Calculated properties

RhBi$_2$ (#14) / r²SCAN+rVV10 / E$_{form}$: -0.23 eV/atom
La3Ga5TaO14 (P321), (11-21) surface, ending in 2 O over O / r2SCAN meta-GGA / work function: 2.94 eV
Y$_2$CS (#166) / r²SCAN+rVV10 / modulus of elasticity in shear: 83 GPa / modulus of elasticity: 199 GPa
AlGe2Sb (I-42d) / LAK / mean atomic volume: 27.8 A^3/atom